## tetragonal Y2BiO2 in I4/mmm, no. 139, at 300 K
r2SCAN results
50% quantile of the κL-weighted phonon frequency distribution: 123 cm-1
90% quantile of the κL-weighted phonon frequency distribution: 469 cm-1

## tetragonal Sc2Rh3Au3 in P4mm, no. 99, spin-orbit: if heavy
Eliashberg theory (on r²SCAN's linear response, with PBEsol's spin-orbit correction) results
clean-limit coherence length (r2SCAN, with any SOC correction): 1426 nm
λ⟨ω²⟩: 116 meV²